[DFT-r2SCAN] MoCoB (space group Pnma, orthorhombic): superconducting Tc for a Coulomb pseudopotential of 0.10 = 0.00 K, superconducting Tc for a Coulomb pseudopotential of 0.16 = 0.00 K
[DFT-PBEsol] Co2PtSiGe (space group Amm2, orthorhombic), P = 2 GPa: net magnetic moment μ = 0.0 μ_B/atom
[DFT-r2SCAN] Zr4NbFe5 (space group P4/mmm, tetragonal): Zr 4d PDOS at EF (states/eV/Zr atom) = 0.37, Nb 4d PDOS at EF (states/eV/Nb atom) = 0.76, Fe 3d PDOS at EF (states/eV/Fe atom) = 0.41
[DFT-r2SCAN] ScFe6Sn6 (space group P6/mmm, hexagonal), neutral iron vacancy, Fe-rich: E_form = 0.6 eV
[BEEF-vdW] Cs2AuCl (space group P4/mmm, tetragonal): lowest ω_opt(Γ) (< 0 if imaginary) = 32.51 cm⁻¹
[DFT-r2SCAN] BAl4As4Sb (space group Imm2, orthorhombic) (remark: without LO-TO splitting): maximum zone-center phonon frequency (no LO-TO splitting) = 562 cm⁻¹
[DFT-r2SCAN] CaYMg17 (space group R3m): mean atomic volume = 24 A^3/atom
[r2SCAN + spin-orbit coupling] Ca3C3Se (space group P-6m2): 900 K thermoelectric power (TEP) without doping = 47 μV/K
[DFT-r2SCAN] Sm3TaO7 (space group C2221, orthorhombic): closest Ta–O contact distance = 1.93 angstrom, closest Sm–O contact distance = 2.27 angstrom
[DFT-r2SCAN] TbAsSe (space group Pnma, orthorhombic): position of the reflectivity dip = 420 nm, reflectance at the dip minimum = 32 %
[DFT-r2SCAN] magnesium indium selenide (MgIn2Se4) (space group Fd-3m, cubic): mass per unit volume = 5.197 g/cc, average nearest-neighbor distance = 2.640 angstrom, unit-cell parameter a = 11.34 angstrom, mean In–neighbor distance (6 nearest neighbors) = 2.756 angstrom
[DFT-r2SCAN] Y2Pt5P2 (space group P4/mmm), on the lattice of Y2Rh5P2: average nearest-neighbor distance = 2.509 angstrom, avg. 1NN shell distance (Pt site) = 2.734 angstrom
[DFT-r2SCAN] CaRuZn3 (space group Cmcm, orthorhombic): real part of the dielectric constant at a wavelength of 633 nm = -4.9, ε″(633 nm) = 20
[DFT-r2SCAN] SrEuCu2As2 (space group P-3m1, trigonal): lowest ω_opt(Γ) (< 0 if imaginary) = 83.16 cm⁻¹
[r2SCAN+U] Li2NiCoF6 (space group R3, rhombohedral): energy above the convex hull = 14 meV/atom, mass per unit volume = 4.00 g/cc
[DFT-r2SCAN] Ga2S3 (space group I41md), Zn substituting for Ga, 1 in 16: computed largest gap near EF = 3.000 eV, computed E_gap (HOMO-LUMO) = 0.000 eV; vs experiment: undoped Ga2S3 (Cc): band gap = 3.2 eV